We ran r2SCAN, of the electrons alone, at long wavelengths on Zn(OH)2·H2O in P31c, #159 and found that its refractive index anisotropy (Δn) is 0.037 and its n is 1.476. When CrN2 in P6_3/mmc, #194 is calculated with r2SCAN, of the electrons alone, at long wavelengths, the refractive index anisotropy (Δn) is 0.486 and the n is 4.914. When Ti6SrO13 in P-1, #2 is calculated with r2SCANh, of the electrons alone, at long wavelengths, the refractive index anisotropy (Δn) is 0.088 and the n is 2.280. When Ta2AlO6 in P4_2/mnm, #136 is calculated with HSE06, on the structure from r2SCAN, of the electrons alone, at long wavelengths, the refractive index anisotropy (Δn) is 0.819 and the n is 2.428. When β-AlGaO3 is calculated with HSE06, of the electrons alone, at long wavelengths, the refractive index anisotropy (Δn) is 0.043 and the n is 1.800. When ZnSiO3 (amorphous) is measured, the refractive index is 1.65 (at 589 nm). When ZnSiO3 in Pnma, #62 is calculated with r2SCAN, of the electrons alone, at long wavelengths, the refractive index anisotropy (Δn) is 0.007 and the n is 1.939. We ran r2SCAN, of the electrons alone, at long wavelengths on Bi2Ge3Te6 in R-3m, #166 and found that its refractive index anisotropy (Δn) is 1.226 and its n is 6.255. When InMg2CuS4 in Pmn2_1, #31 is calculated with HSEsol, of the electrons alone, at long wavelengths, the refractive index anisotropy (Δn) is 0.055 and the n is 2.223. We ran r2SCAN, of the electrons alone, at long wavelengths on LuRbF4 in Pmma, #51 and found that its refractive index anisotropy (Δn) is 0.005 and its n is 1.446.